First-principles data

[r²SCAN] WMo5 (space group Cmmm): unit cell volume (Z = 2) = 188.2 Å³
[MACE-MPA-0 (machine-learned potential)] ScInAl2O6 (space group P-3m1, #164): unit cell volume = 109.4 Å³, number of formula units Z = 1, volume per atom = 10.94 Å³